We ran PET-OMAD-S+D3(BJ) (machine-learned potential) on ordered BaTe₀.₂₅S₀.₇₅ (space group Pm3̄m) and found that its alloy formation enthalpy from the Fm3̄m parent compounds BaTe and BaS is 73.70 meV per atom.

We ran BEEF-vdW on As substituting for Ge in BaIrGe (space group P4/nmm) (1 in 16) (remark: doubtful: it includes the strain energy of another functional's geometry) and found that its substitutional energy is -0.3 eV.

We ran HSE06 on Sn₃Pb₅O₁₂ (space group P1) ((001) biaxial strain, ε = +0.5%) and found that its calculated electronic band gap is 1.7 eV.

We ran r2SCAN+U+rVV10 on Na₂HgMnI₆ (space group R3) and found that its electron effective mass is 3.60 m_0.

We ran r2SCAN on Y3Pd20P6 (space group Fm-3m) and found that its ħω_p is 2.81 eV, its vF,rms is 3.31 ×10⁵ m/s and its figure of merit ρ0λ is 22.0 ×10⁻¹⁶ Ω m².

We ran r2SCAN+rVV10 on Bi₂GeTe₄(0001) [R3̄m] on Si₃N₄(101̄0) [P31c] and found that its work per unit area to separate the interface into two free surfaces is 0.774 J/m2, its shortest nearest-neighbor distance across the interface is 2.14 Å and its interfacial dipole is -0.114 eV.

We ran r2SCAN on Heusler HfCo₂Sn and found that its average DOS within approximately ±0.4 eV of the Fermi level is 0.209 states/eV per atom and its maximum spin magnetic moment on a single atom is 1.212 Bohr magnetons.

When electrons in the conduction band of AlCl₃ (space group C2/m) is calculated with r2SCAN + spin-orbit coupling, the Seebeck coefficient at 600 K and a carrier concentration of 1e+18 cm⁻³ is -670 uV/K, the Seebeck coefficient at 600 K and a carrier concentration of 1e+19 cm⁻³ is -472 uV/K, the Seebeck coefficient at 600 K and a carrier concentration of 1e+20 cm⁻³ is -279 uV/K and the Seebeck coefficient at 600 K and a carrier concentration of 1e+21 cm⁻³ is -114 uV/K.

When C16H24Mn2N2O10 (space group P-1) is calculated with r2SCAN+rVV10, the highest spin moment in any atom-centred sphere is 4.02 Bohr magnetons.

When TaCuSn₂ (space group P4/nmm) is calculated with r2SCAN, the Ta 5d orbital occupancy per atom is 4.4, the occupied Ta 5d band center relative to the Fermi level is -2.49 eV, the Cu 3d orbital occupancy per atom is 9.7, the occupied Cu 3d band center relative to the Fermi level is -3.70 eV, the Sn 5s orbital occupancy per atom is 1.3 and the occupied Sn 5s band center relative to the Fermi level is -8.49 eV.

When KAg₂YF₆ (space group R3) is calculated with r2SCAN, the energy separation between the two highest valence bands is 0.00 eV.

We ran HSE06 + spin-orbit coupling on holes in the valence band of Ca₄BiNTe (space group Cmcm) and found that its Seebeck coefficient at 600 K and a carrier concentration of 1e+18 cm⁻³ is 440 uV/K, its Seebeck coefficient at 600 K and a carrier concentration of 1e+19 cm⁻³ is 253 uV/K and its Seebeck coefficient at 600 K and a carrier concentration of 1e+20 cm⁻³ is 117 uV/K.

When double perovskite Ca₂FeOsO₆ is calculated with r2SCAN+U, the E_above_hull is 0.0 meV per atom, the ρ is 6.16 g/cm³ and the formation energy per atom including spin-orbit coupling is -2.315 eV atom⁻¹.

We ran r2SCAN+rVV10 on KCuZrCl₆ (space group P3̄1c) and found that its E_above_hull is 55 meV per atom, its E_coh per atom is 3.95 eV atom⁻¹ and its ρ is 2.77 g/cm³.

We ran r2SCAN on Y₂IrSn₂ (space group C2/m) and found that its average volume per atom is 24 Å³ per atom.

When HfAsS (space group Immm) is calculated with r2SCAN, the EFG Vzz (Hf) is 8.31 ×10²¹ V/m², the EFG asymmetry (Hf) is 0.67, the unsigned quadrupole coupling constant (QCC) of Hf is 677 MHz, the Hf NQR frequency ν_NQR (highest line) is 138 MHz, the EFG Vzz (As) is 20.0 ×10²¹ V/m² and the EFG asymmetry (As) is 0.44.